{"formula": "tetragonal As1 S1 Sc1", "sg": "P4/nmm", "case": "(101) surface plane", "xc": "r2SCAN", "surface energy [J/m2]": 0.6}
{"formula": "tetragonal N2 Ti1 V1", "sg": "P4/mmm", "case": "(110) surface plane, top layer N2 Ti1 V1, then N2 Ti1 V1", "xc": "r2SCAN", "surface energy [J/m2]": 1.5}
{"formula": "tetragonal Mo2 Ru1 Ti2", "sg": "I4/mmm", "case": "(110) surface plane, 6.5 Å slab", "xc": "WC", "remark": "doubtful: it includes the strain energy of another functional's geometry", "surface energy [J/m2]": 2.9}
{"formula": "tetragonal Al16 Pt3 Sc4", "sg": "P4/mmm", "case": "(113) surface plane", "xc": "r2SCAN", "surface energy [J/m2]": 1.4}
{"formula": "trigonal Co4 Ni1 Pd1", "sg": "P3m1", "case": "(11-20) surface plane, 6.3 Å slab", "xc": "EAM (force field)", "surface energy [J/m2]": 2.0}
{"formula": "D03 Fe3Ga", "case": "(331) surface plane", "xc": "r2SCAN", "surface energy [J/m2]": 2.0}
{"formula": "Ho6WN6F6", "sg": "R-3", "case": "(2-1-13) surface", "xc": "r2SCAN", "surface energy [J/m2]": 1.2}
{"formula": "chalcopyrite ZnSnN2", "sg": "I-42d", "case": "(102) surface", "xc": "r2SCAN+rVV10", "surface energy [J/m2]": 2.0}
{"formula": "monoclinic Al2 Ca3 Ge4", "sg": "C2/m", "case": "(010) surface plane, 6.1 Å slab", "xc": "PBEsol", "surface energy [J/m2]": 1.0}
{"formula": "hexagonal B1 Co4 La1", "sg": "P6/mmm", "case": "(10-13) surface plane", "xc": "r2SCAN", "surface energy [J/m2]": 1.9}
{"formula": "rhombohedral Au1 Sc2 Zn16", "sg": "R3m", "case": "(10-11) surface plane", "xc": "r2SCAN", "surface energy [J/m2]": 1.2}
{"formula": "orthorhombic Lu1 S3 Y1", "sg": "Cmcm", "case": "(110) surface plane, 10.7 Å slab", "xc": "HSE06", "surface energy [J/m2]": 1.0}